{"compound": "diamond cubic Si", "space_group": "No. 227", "system": "pair made of arsenic at a substitutional site and tellurium at a substitutional site", "method": "HSE06", "remark": "shallow levels aren't counted", "highest stable charge [e]": 2, "lowest stable charge [e]": 1}
{"compound": "alpha-GaN", "system": "pair made of a beryllium dopant on a gallium site and a vacant nitrogen site", "method": "HSE06", "remark": "shallow levels aren't counted", "highest stable charge [e]": 2, "lowest stable charge [e]": 0}
{"compound": "Hf1 O2", "space_group": "No. 29", "system": "pair made of a strontium dopant on a hafnium site and a titanium dopant on a hafnium site", "method": "HSE06", "remark": "the host may rearrange around Sr_Hf–Ti_Hf(+2); shallow levels aren't counted", "highest stable charge [e]": 2}
{"compound": "4H-SiC", "space_group": "No. 186", "system": "pair made of an aluminum dopant on a silicon site and a germanium dopant on a silicon site", "method": "HSE06", "remark": "shallow levels aren't counted", "highest stable charge [e]": 0, "lowest stable charge [e]": -1}